Calculated properties

Ag2In2TeSe3 (C2) by OFR2 => excess enthalpy over a mechanical mixture of I-42d AgInTe2 and I-42d AgInSe2 5.685 meV atom⁻¹